Calculated properties

r2SCAN meta-GGA run on Ti4MnCo (P4/mmm) finished: resistivity times mean free path along worst axis = 16.4 ×10⁻¹⁶ Ω m², spin polarisation of current = -4 %
r2SCAN meta-GGA run on Ge4InRh2Y4 (C2/m, no. 12) finished: resistivity times mean free path along worst axis = 36.0 ×10⁻¹⁶ Ω m²
r2SCAN meta-GGA run on Ca5Ge3 (I4/mcm) finished: resistivity times mean free path along worst axis = 200 ×10⁻¹⁶ Ω m²
r2SCAN meta-GGA run on Mg9In2Ga (P4/mmm) finished: resistivity times mean free path along worst axis = 10.9 ×10⁻¹⁶ Ω m²
r2SCAN meta-GGA run on Sr2Cu9Al (Cmmm) finished: resistivity times mean free path along worst axis = 18.3 ×10⁻¹⁶ Ω m²
r2SCAN meta-GGA run on layered perovskite O4RuSr2 finished: resistivity times mean free path along worst axis = 476 ×10⁻¹⁶ Ω m², spin polarisation of current = -100 %
r2SCAN meta-GGA run on InPd14Te (P4/mmm, no. 123) finished: resistivity times mean free path along worst axis = 15.7 ×10⁻¹⁶ Ω m²
r2SCAN meta-GGA run on Mn5Fe5Si2C2 (Cmcm) finished: resistivity times mean free path along worst axis = 29.0 ×10⁻¹⁶ Ω m², spin polarisation of current = 54 %
r²SCAN+U run on Ag2NiO3 (P-3m1, no. 164) finished: resistivity times mean free path along worst axis = 14.6 ×10⁻¹⁶ Ω m², spin polarisation of current = 100 %
r2SCAN meta-GGA run on TiPdIn2 (Cmcm) finished: resistivity times mean free path along worst axis = 71.4 ×10⁻¹⁶ Ω m²
r²SCAN+rVV10 run on ScGaTe2 (R-3m) finished: resistivity times mean free path along worst axis = 268 ×10⁻¹⁶ Ω m²
r2SCAN meta-GGA run on AuIn2La5 (Pbam, no. 55) finished: resistivity times mean free path along worst axis = 38.3 ×10⁻¹⁶ Ω m²
r2SCAN meta-GGA run on Sr2Ag3GaSn4 (P-4m2) finished: resistivity times mean free path along worst axis = 107 ×10⁻¹⁶ Ω m²
r2SCAN meta-GGA run on AuCa4Mg3 (P4/mmm, no. 123) finished: resistivity times mean free path along worst axis = 15.2 ×10⁻¹⁶ Ω m²
r2SCAN meta-GGA run on CoMn6Ru5 (Immm, no. 71) finished: resistivity times mean free path along worst axis = 13.2 ×10⁻¹⁶ Ω m², spin polarisation of current = 25 %
r2SCAN meta-GGA run on Au2Ba3 (P-3m1, no. 164) finished: resistivity times mean free path along worst axis = 25.3 ×10⁻¹⁶ Ω m²